Computed values

cubic barium zirconate (Pm-3m, cubic), point defect Nb_Zr; r2SCAN with HSE06 band edges (remark: further charges may be stable); N_unpaired (q = +1): 0.00; N_unpaired (q = 0): 1
Sr3(BO3)P (P6_3/mmc, hexagonal), point defect C_P; r2SCAN with HSE06 band edges; N_unpaired (q = +2): 3; N_unpaired (q = +1): 2; N_unpaired (q = 0): 1; N_unpaired (q = -1): 0.00
wurtzite-derived Mg2SbN3 (Cmc2_1, orthorhombic), point defect Sb_N, Wyck. 8b, frac. coords. 0.16 0.17 0.39; r2SCAN with HSE06 band edges (remark: further charges may be stable); N_unpaired (q = +4): 0.00; N_unpaired (q = +3): 1; N_unpaired (q = +2): 0.00; N_unpaired (q = +1): 1; N_unpaired (q = 0): 0.00
chalcopyrite cadmium tin arsenide (I-42d, tetragonal), point defect Cd_Sn; r2SCAN+rVV10 with HSE06 band edges (remark: further charges may be stable); N_unpaired (q = -1): 1; N_unpaired (q = -2): 0.00
yttrium orthovanadate (YVO4) (Cmcm, orthorhombic), point defect F_O, 8f site, fractional coordinates 0, 0.26, 0.06; r2SCAN with HSE06 band edges (remark: further charges may be stable); N_unpaired (q = +1): 0.00; N_unpaired (q = 0): 1
Na3SiSe4 (P2_1/c, monoclinic), point defect H_i; r2SCAN+rVV10 with HSE06 band edges; N_unpaired (q = +1): 0.00; N_unpaired (q = 0): 1; N_unpaired (q = -1): 0.00
ordered Ga1.5Al0.5O3 (R-3, rhombohedral), point defect N_O, 18f site, fractional coordinates 0.0, 0.3, 0.38; r2SCAN with HSE06 band edges (remark: further charges may be stable); N_unpaired (q = +3): 0.00; N_unpaired (q = +2): 1; N_unpaired (q = +1): 0.00; N_unpaired (q = 0): 1; N_unpaired (q = -1): 0.00
clinopyroxene CaZnGe2O6 (C2/c), N on O's site, site 8f at 0.14 0.03 0.02; r2SCAN with HSE06 band edges; N_unpaired (q = +3): 0.00; N_unpaired (q = +2): 1; N_unpaired (q = +1): 0.00; N_unpaired (q = 0): 1; N_unpaired (q = -1): 0.00
MgZn4S5 (P3m1), Mg vacancy, site 1a at 0 0 0; r2SCAN with HSE06 band edges; N_unpaired (q = +2): 0.00; N_unpaired (q = +1): 1; N_unpaired (q = 0): 0.00; N_unpaired (q = -1): 1; N_unpaired (q = -2): 0.00
KPt2S3 (R-3m, rhombohedral), point defect H_i; r2SCAN with HSE06 band edges; N_unpaired (q = +1): 0.00; N_unpaired (q = 0): 1; N_unpaired (q = -1): 0.00
cesium tetrafluoroborate (CsBF4) (Pnma, orthorhombic), point defect F_i; r2SCAN with HSE06 band edges; N_unpaired (q = +1): 0.00; N_unpaired (q = 0): 1; N_unpaired (q = -1): 0.00
CdInAsS (R3m, rhombohedral), point defect V_In; r2SCAN+rVV10 with HSE06 band edges (remark: further charges may be stable); N_unpaired (q = +1): 0.00; N_unpaired (q = -2): 1